Simulation summary

r2SCAN gives tetragonal Mg$_{2}$STe (I$\bar{4}$2d) a conventional cell volume of 442.9 Å³ and a number of formula units Z of 4.
SevenNet-l3i5 (machine-learned potential) gives tetragonal Nb$_{2}$Cu (I4/mcm) a unit cell volume of 195.2 Å³ and a number of atoms in the cell of 12.
r2SCAN+rVV10 predicts that tetragonal KCdP (P4/nmm) has a volume of the conventional unit cell of 151.7 Å³, a number of formula units Z of 2 and a volume per atom of 25.28 Å³.
rev-vdW-DF2 gives Ti2InN (R-3m) a unit cell volume (hexagonal axes) of 174.7 Å³ and a number of atoms in the cell of 12.
r2SCAN gives orthorhombic EuCoRh₄P₂ (Immm) a unit-cell volume (Z = 2) of 240.2 Å³.
r2SCAN+rVV10 predicts that orthorhombic Cd$_{2}$OCl$_{2}$ (Fddd) has a volume of the unit cell (Z = 8) of 821.2 Å³.
PBE predicts that hexagonal HfB$_{2}$ has a unit cell volume (Z = 1) of 29.83 Å³.
MS2 predicts that rock-salt YbTe has a volume of the unit cell (Z = 4) of 245.0 Å³ and a volume per atom of 30.63 Å³.
rVV10 predicts that trigonal ScGe$_{2}$GaSe$_{5}$ (P3m1) has a volume of the conventional unit cell (9 atoms) of 214.3 Å³ and a volume per atom of 23.81 Å³.
PBEsol predicts that orthorhombic YbCoNiSi$_{2}$ (F222) has a volume of the unit cell of 283.7 Å³ and a number of formula units Z of 4.
r2SCAN+rVV10 predicts that triclinic C$_{21}$H$_{16}$N$_{2}$ (P$\bar{1}$) has a unit cell volume of 731.6 Å³, a number of formula units Z of 2 and a volume per atom of 9.380 Å³.
rVV10 gives hexagonal HfSe$_{2}$ (P6$_{3}$/mmc) a unit cell volume (6 atoms) of 155.0 Å³.
r2SCAN gives cubic SiO$_{2}$ (Fd$\bar{3}$m) a volume of the conventional unit cell (24 atoms) of 405.7 Å³ and a volume per atom of 16.90 Å³.
r2SCAN predicts that trigonal Be$_{4}$AlC$_{2}$N (P$\bar{3}$m1) has a unit cell volume of 60.72 Å³, a number of formula units Z of 1 and a volume per atom of 7.590 Å³.
LDA gives tetragonal HfS (I4$_{1}$md) a unit cell volume of 130.4 Å³ and a number of atoms in the cell of 8.
HSE06 gives Ba3CrO6 (Cmc21) a unit cell volume (Z = 4) of 824.8 Å³ and a volume per atom of 20.62 Å³.
LDA gives wurtzite CdS (P63mc) a unit cell volume (4 atoms) of 97.72 Å³.
r2SCAN predicts that rhombohedral Ti$_{7}$Al$_{6}$ (R$\bar{3}$m) has a unit cell volume (hexagonal axes) of 641.2 Å³ and a number of formula units Z of 3.
PBEsol gives Ba2Hg2InSn (P-6m2) a volume of the unit cell (6 atoms) of 190.6 Å³ and a volume per atom of 31.77 Å³.
PBEsol predicts that cubic MnCoNi$_{2}$ (F$\bar{4}$3m) has a cell volume V of 175.2 Å³ and a number of formula units Z of 4.
r2SCAN predicts that SrCaCuO2F2 (Cmcm) has a cell volume V of 374.0 Å³ and a number of atoms in the cell of 28.
HSE06 predicts that monoclinic LuWO$_{5}$ (C2/c) has a cell volume (28 atoms) of 544.6 Å³.
PBEsol gives CuAgAl2Se4 (I-4) a unit-cell volume of 362.7 Å³, a number of formula units Z of 2 and a volume per atom of 22.67 Å³.
PBEsol predicts that tetragonal MgTaRuCu (P4/nmm) has a unit cell volume of 123.3 Å³ and a number of formula units Z of 2.
r2SCAN+rVV10 gives orthorhombic CsTh$_{2}$S$_{6}$ (Immm) a unit cell volume (18 atoms) of 487.8 Å³ and a volume per atom of 27.10 Å³.
r2SCAN predicts that tetragonal Mn$_{2}$Ti$_{3}$N$_{5}$ (P4/mmm) has a unit cell volume (Z = 4) of 376.4 Å³.
MACE-MPA-0 (machine-learned potential) predicts that cubic Rb$_{3}$FeH$_{6}$ (Fm$\bar{3}$m) has a cell volume (Z = 4) of 616.4 Å³.
LDA gives tetragonal KLiTe (P4/nmm) a unit-cell volume of 165.6 Å³, a number of formula units Z of 2 and a volume per atom of 27.60 Å³.
r2SCAN predicts that tetragonal Sr$_{5}$GeP$_{2}$ (I$\bar{4}$) has a unit cell volume of 4223 Å³ and a number of atoms in the cell of 128.
r2SCAN predicts that huntite-type NdGa$_{3}$(BO$_{3}$)$_{4}$ has a volume of the unit cell (hexagonal axes) of 587.4 Å³ and a number of formula units Z of 3.
rev-vdW-DF2 predicts that cubic OsTe$_{2}$ (Pa$\bar{3}$) has a unit cell volume of 268.4 Å³ and a number of atoms in the cell of 12.
LDA gives Mg8PbSi3 (Pm-3m) a unit cell volume of 264.7 Å³, a number of formula units Z of 1 and a volume per atom of 22.06 Å³.